DFT results

[r2SCAN+U] MgGe2VO6 (R-3, No. 148): largest atom-resolved magnetic moment = 2.17 Bohr magnetons, magnetization = 0.00 T, min(E_non-FM) − EFM = -233 meV per magnetic atom